Calculated properties

Calculations on CaWO4 (space group I41/a) with PET-OMat-S (machine-learned potential) yield a volume of the unit cell (Z = 4) of 325.7 Å³.

Calculations on hexagonal ScBe<sub>3</sub>P<sub>3</sub> (space group P6<sub>3</sub>/mmc) with r²SCAN+rVV10 yield a volume of the unit cell (14 atoms) of 207.8 Å³ and a volume per atom of 14.84 Å³.

With r²SCAN, we obtain for monoclinic RbAsF<sub>4</sub> (space group C2) a volume of the unit cell (Z = 2) of 223.2 Å³.

With r²SCAN+rVV10, we obtain for tetragonal AcBiOSe<sub>2</sub> (space group P4/nmm) a volume of the unit cell of 260.0 Å³, a number of formula units Z of 2 and a volume per atom of 26.00 Å³.